According to r2SCAN, V₃BiSr₂O₁₁ in P1̄, #2 has a shear modulus of elasticity of 30.3 GPa, a modulus of elasticity of 79.4 GPa, a Poisson ratio of 0.31, a ρ_calc of 4.82 g/cm³, a hydrostatic bulk modulus of 69.0 GPa and an A^U of 0.50.
Measurements on PuF3 (P63/mmc) find a density of 9.488 g/cm³. At the r2SCAN level, PuF3 in P63/mmc shows a shear modulus of elasticity of 42.0 GPa, a modulus of elasticity of 114 GPa, a Poisson ratio of 0.36, a ρ_calc of 9.57 g/cm³, a hydrostatic bulk modulus of 132 GPa and an A^U of 1.7.
According to r2SCAN, Sn₃Pt₂PdYLa₂ in Amm2, #38 has a shear modulus of elasticity of 45.2 GPa, a modulus of elasticity of 118 GPa, a Poisson ratio of 0.30, a ρ_calc of 9.68 g/cm³, a hydrostatic bulk modulus of 99.6 GPa and an A^U of 0.15.
According to r2SCAN, Al₈CoY₂ in P4/mmm, #123 has a shear modulus of elasticity of 76.0 GPa, a modulus of elasticity of 179 GPa, a Poisson ratio of 0.18, a ρ_calc of 3.84 g/cm³, a hydrostatic bulk modulus of 92.6 GPa and an A^U of 0.01.
At the r2SCAN level, ZnPdRh₂Sc₄ in R3̄m, #166 shows a shear modulus of elasticity of 44.9 GPa, a modulus of elasticity of 120 GPa, a Poisson ratio of 0.34, a ρ_calc of 6.68 g/cm³, a hydrostatic bulk modulus of 123 GPa and an A^U of 0.05.
According to r2SCAN, Cs3PO3S in P21/m has a shear modulus of elasticity of 13.1 GPa, a modulus of elasticity of 33.8 GPa, a Poisson ratio of 0.29, a ρ_calc of 4.26 g/cm³, a hydrostatic bulk modulus of 25.4 GPa and an A^U of 0.22.
At the r2SCAN level, Ta6NiAu in Pm-3 shows a shear modulus of elasticity of 91.6 GPa, a modulus of elasticity of 241 GPa, a Poisson ratio of 0.31, a ρ_calc of 16.4 g/cm³, a hydrostatic bulk modulus of 214 GPa and an A^U of 0.99.
According to r2SCAN, MoSr₃O₆ in C2/m, #12 has a shear modulus of elasticity of 34.2 GPa, a modulus of elasticity of 93.3 GPa, a Poisson ratio of 0.36, a ρ_calc of 5.10 g/cm³, a hydrostatic bulk modulus of 111 GPa and an A^U of 6.7.
According to r2SCAN, PtPdMg₄ in I422, #97 has a shear modulus of elasticity of 35 GPa and a modulus of elasticity of 90 GPa.
According to r2SCAN+rVV10, Na3AgPdPtSe4 in Pmn21 has a shear modulus of elasticity of 16 GPa and a modulus of elasticity of 43 GPa.
At the r2SCAN level, A15 V3Sb in Pm-3n shows a shear modulus of elasticity of 86 GPa and a modulus of elasticity of 225 GPa.
At the r2SCAN+U level, V₃Ca₂O₈ in C2/m, #12 shows a shear modulus of elasticity of 57.6 GPa, a modulus of elasticity of 151 GPa, a Poisson ratio of 0.31, a ρ_calc of 3.83 g/cm³, a hydrostatic bulk modulus of 130 GPa and an A^U of 0.58.
According to r2SCAN+rVV10, RuP in Pnma has a shear modulus of elasticity of 105 GPa and a modulus of elasticity of 271 GPa.
At the r2SCAN level, AlCu₄Ca₂Si₃ in P4̄m2, #115 shows a shear modulus of elasticity of 55.3 GPa, a modulus of elasticity of 139 GPa, a Poisson ratio of 0.26, a ρ_calc of 4.55 g/cm³, a hydrostatic bulk modulus of 97.0 GPa and an A^U of 0.28.
At the r2SCAN level, RbCsTeF₆ in P3, #143 shows a shear modulus of elasticity of 9.9 GPa, a modulus of elasticity of 26.3 GPa, a Poisson ratio of 0.33, a ρ_calc of 4.52 g/cm³, a hydrostatic bulk modulus of 25.4 GPa and an A^U of 0.54.
According to r2SCAN+rVV10, SbTe₂Se₆ in C2/m, #12 has a shear modulus of elasticity of 14 GPa and a modulus of elasticity of 37 GPa.
According to r2SCAN, Mg5Rh3 in I4/mmm has a shear modulus of elasticity of 50.4 GPa, a modulus of elasticity of 129 GPa, a Poisson ratio of 0.28, a ρ_calc of 5.62 g/cm³, a hydrostatic bulk modulus of 96.5 GPa and an A^U of 0.79.
At the r2SCAN+rVV10 level, Ag₂Br₂Cl in C2/m, #12 shows a shear modulus of elasticity of 10.7 GPa, a modulus of elasticity of 28.8 GPa, a Poisson ratio of 0.34, a ρ_calc of 5.46 g/cm³, a hydrostatic bulk modulus of 26.1 GPa and an A^U of 2.0.
At the r2SCAN+rVV10 level, Sb₂TeSe₂ in R3m, #160 shows a shear modulus of elasticity of 21 GPa and a modulus of elasticity of 52 GPa.
At the r2SCAN level, In₈Zn₂Ag₇Eu₂ in C2/m, #12 shows a shear modulus of elasticity of 27 GPa and a modulus of elasticity of 72 GPa.
Experiment gives AlPO4 (α-quartz type, P3121) a shear modulus of 33.02 GPa (298 K, Hill average from single-crystal constants, ultrasonic pulse). At the r2SCAN level, high-cristobalite AlPO₄ shows a shear modulus of elasticity of 41 GPa and a modulus of elasticity of 110 GPa.
At the PBEsol level, Cu₉Ca₂CsAs₅ in P6̄m2, #187 shows a shear modulus of elasticity of 27 GPa and a modulus of elasticity of 72 GPa.
According to r2SCAN, SnPt₅Si in P4/mmm, #123 has a shear modulus of elasticity of 76 GPa and a modulus of elasticity of 205 GPa.
According to r2SCAN, MgSeO3·2H2O in P21/c has a shear modulus of elasticity of 27.4 GPa, a modulus of elasticity of 69.3 GPa, a Poisson ratio of 0.27, a ρ_calc of 2.92 g/cm³, a hydrostatic bulk modulus of 47.0 GPa and an A^U of 0.89.
According to r2SCAN, tetragonal Fe₂B has a shear modulus of elasticity of 138 GPa.
At the PBEsol level, TiSb₂ in C2/m, #12 shows a shear modulus of elasticity of 44 GPa and a modulus of elasticity of 114 GPa.
According to r2SCAN+rVV10, C9H12Cu2N8O3 in P-1 has a shear modulus of elasticity of 6.8 GPa, a modulus of elasticity of 17.9 GPa, a Poisson ratio of 0.31, a ρ_calc of 2.04 g/cm³, a hydrostatic bulk modulus of 11.9 GPa and an A^U of 6.7.
At the r2SCAN+rVV10 level, ordered CdTe₀.₂Se₀.₈ in P3m1, #156 shows a shear modulus of elasticity of 14 GPa and a modulus of elasticity of 38 GPa.